Simulation summary

- AlHg<sub>2</sub>CuS<sub>4</sub> in I-4: r2SCAN, harmonic, at constant volume lattice specific heat at 298 K in the harmonic approximation (r2SCAN) 180.8 J/(mol K)
- IrCr<sub>3</sub>Hf<sub>2</sub> in P6<sub>3</sub>/mmc: DFT-r2SCAN convex hull distance ΔE<sub>hull</sub> 106 meV/atom, cohesive energy per atom 5.35 eV per atom, D(E<sub>F</sub>) 0.70 per eV per atom, unrenormalized Sommerfeld coefficient γ<sub>0</sub> 9.84 mJ/(mol K²), density ρ 12.35 g/cm³, E<sub>form</sub> (SOC) -0.310 eV per atom
- Nb<sub>2</sub>RaF<sub>11</sub> in Ibam: DFT-r2SCAN convex hull distance ΔE<sub>hull</sub> 12 meV/atom, cohesive energy per atom 5.22 eV per atom, D(E<sub>F</sub>) 0.09 per eV per atom, unrenormalized Sommerfeld coefficient γ<sub>0</sub> 3.1 mJ/(mol K²), density ρ 4.19 g/cm³, E<sub>form</sub> (SOC) -3.502 eV per atom
- Co<sub>3</sub>V in I4/mmm: PBEsol+DMFT γ 24.476 mJ/(mol K²)
- NiCo in P-6m2: PBEsol+DMFT γ 37.70 mJ/(mol K²)
- CuRhMg in Imma: DFT-r2SCAN convex hull distance ΔE<sub>hull</sub> 86 meV/atom, cohesive energy per atom 3.91 eV per atom, D(E<sub>F</sub>) 0.69 per eV per atom, unrenormalized Sommerfeld coefficient γ<sub>0</sub> 4.89 mJ/(mol K²), density ρ 7.11 g/cm³
- Zr<sub>2</sub>N in P4<sub>2</sub>/mnm: DFT-r2SCAN convex hull distance ΔE<sub>hull</sub> 0.0 meV/atom, cohesive energy per atom 6.77 eV per atom, D(E<sub>F</sub>) 0.44 per eV per atom, unrenormalized Sommerfeld coefficient γ<sub>0</sub> 3.09 mJ/(mol K²), density ρ 6.74 g/cm³
- Hf<sub>4</sub>InS<sub>8</sub> in R-3m: r2SCAN+rVV10 convex hull distance ΔE<sub>hull</sub> 40 meV/atom, cohesive energy per atom 5.78 eV per atom, D(E<sub>F</sub>) 0.31 per eV per atom, unrenormalized Sommerfeld coefficient γ<sub>0</sub> 9.5 mJ/(mol K²), density ρ 5.46 g/cm³, E<sub>form</sub> (SOC) -1.623 eV per atom
- fcc Pa: DFT-r2SCAN convex hull distance ΔE<sub>hull</sub> 32 meV/atom, cohesive energy per atom 6.34 eV per atom, D(E<sub>F</sub>) 1.51 per eV per atom, unrenormalized Sommerfeld coefficient γ<sub>0</sub> 3.57 mJ/(mol K²), density ρ 15.28 g/cm³, E<sub>form</sub> (SOC) 0.031 eV per atom; vs measured: Pa (I4/mmm): cohesive energy = 571 kJ/mol (298 K, enthalpy of sublimation), Sommerfeld coefficient = 5 mJ/(mol K²) (single crystal, small sample calorimetry); Pa (body-centred tetragonal, I4/mmm): density = 15.37 g/cm³ (293 K, X-ray)
- V6Ni16Si7 in Fm-3m: DFT-r2SCAN phonon contribution to the entropy (T = 50 K) 29 J/(mol K), phonon contribution to the entropy (T = 100 K) 168 J/(mol K), phonon contribution to the entropy (T = 200 K) 481 J/(mol K), phonon contribution to the entropy (T = 298 K) 722 J/(mol K), phonon contribution to the entropy (T = 600 K) 1195 J/(mol K), phonon contribution to the entropy (T = 1000 K) 1557 J/(mol K)
- Ru<sub>4</sub>ZrMg in F-43m, lattice parameters set to MgZrCo<sub>4</sub> values: PBEsol+DMFT γ 14.166 mJ/(mol K²)
- La2MnZnAs2O2 in P-4m2: DFT-r2SCAN phonon contribution to the entropy (T = 50 K) 24.8 J/(mol K), phonon contribution to the entropy (T = 100 K) 82.4 J/(mol K), phonon contribution to the entropy (T = 200 K) 180.0 J/(mol K), phonon contribution to the entropy (T = 298 K) 249.6 J/(mol K), phonon contribution to the entropy (T = 600 K) 381.6 J/(mol K), phonon contribution to the entropy (T = 1000 K) 482.4 J/(mol K)
- IrTiZr in Pnma: DFT-r2SCAN convex hull distance ΔE<sub>hull</sub> 24 meV/atom, cohesive energy per atom 6.65 eV per atom, D(E<sub>F</sub>) 0.75 per eV per atom, unrenormalized Sommerfeld coefficient γ<sub>0</sub> 5.28 mJ/(mol K²), density ρ 9.98 g/cm³, E<sub>form</sub> (SOC) -0.819 eV per atom
- Al<sub>4</sub>Zn<sub>4</sub>La<sub>3</sub> in Immm: DFT-r2SCAN convex hull distance ΔE<sub>hull</sub> 35 meV/atom, cohesive energy per atom 3.37 eV per atom, D(E<sub>F</sub>) 0.58 per eV per atom, unrenormalized Sommerfeld coefficient γ<sub>0</sub> 15.1 mJ/(mol K²), density ρ 5.32 g/cm³
- CuMgCa<sub>3</sub>Se<sub>5</sub> in Imm2: PBEsol+DMFT γ 7.37 mJ/(mol K²)
- Sr3SbN in P63/mmc: r2SCAN+rVV10 heat capacity at 50 K and constant volume 50.5 J/(mol K), heat capacity at 100 K and constant volume 84.0 J/(mol K), heat capacity at 200 K and constant volume 107.5 J/(mol K), heat capacity at 298 K and constant volume 116.0 J/(mol K), heat capacity at 600 K and constant volume 122.5 J/(mol K), heat capacity at 1000 K and constant volume 124.0 J/(mol K)
- PuNiNaSe<sub>3</sub> in Cmcm: DFT-r2SCAN convex hull distance ΔE<sub>hull</sub> 72 meV/atom, cohesive energy per atom 4.00 eV per atom, D(E<sub>F</sub>) 0.62 per eV per atom, unrenormalized Sommerfeld coefficient γ<sub>0</sub> 8.82 mJ/(mol K²), density ρ 6.40 g/cm³, E<sub>form</sub> (SOC) -1.244 eV per atom
- ZrFe<sub>6</sub>Ge<sub>4</sub> in R-3m: PBEsol+DMFT (remark: not the ground state) γ 275.7 mJ/(mol K²)
- Sn<sub>2</sub>Ti<sub>5</sub> in C2/m: DFT-r2SCAN convex hull distance ΔE<sub>hull</sub> 32 meV/atom, cohesive energy per atom 4.61 eV per atom, D(E<sub>F</sub>) 0.73 per eV per atom, unrenormalized Sommerfeld coefficient γ<sub>0</sub> 12.04 mJ/(mol K²), density ρ 6.20 g/cm³, E<sub>form</sub> (SOC) -0.329 eV per atom
- InZnBa<sub>4</sub> in P4/mmm: r2SCAN+rVV10 convex hull distance ΔE<sub>hull</sub> 25 meV/atom, cohesive energy per atom 2.48 eV per atom, D(E<sub>F</sub>) 0.61 per eV per atom, unrenormalized Sommerfeld coefficient γ<sub>0</sub> 8.64 mJ/(mol K²), density ρ 4.50 g/cm³
- NiCo<sub>4</sub> (110) surface in I4/m, 7.7 Å thick layer: PBEsol+DMFT γ 124.45 mJ/(mol K²)
- Zr<sub>3</sub>Hf<sub>2</sub>Si<sub>4</sub> in P2<sub>1</sub>/c: DFT-r2SCAN convex hull distance ΔE<sub>hull</sub> 56 meV/atom, cohesive energy per atom 6.26 eV per atom, D(E<sub>F</sub>) 0.48 per eV per atom, unrenormalized Sommerfeld coefficient γ<sub>0</sub> 10.08 mJ/(mol K²), density ρ 7.53 g/cm³, E<sub>form</sub> (SOC) -0.873 eV per atom
- SnHgCu<sub>2</sub>TeS<sub>3</sub> in Cm: DFT-r2SCAN convex hull distance ΔE<sub>hull</sub> 70 meV/atom, cohesive energy per atom 3.14 eV per atom, D(E<sub>F</sub>) 0.005 per eV per atom, unrenormalized Sommerfeld coefficient γ<sub>0</sub> 0.096 mJ/(mol K²), density ρ 5.95 g/cm³, E<sub>form</sub> (SOC) -0.312 eV per atom
- Co<sub>3</sub>FeCa<sub>2</sub>Si<sub>2</sub>P<sub>2</sub> in C2: PBEsol+DMFT γ 17.84 mJ/(mol K²)